Simulation summary

Within HSE06+D3, HfSnS4 [P3m1] (+3% uniaxial strain along [1-100]) (remark: without LO-TO splitting) is found to have a highest-frequency Γ mode without LO–TO splitting of 361 cm^-1.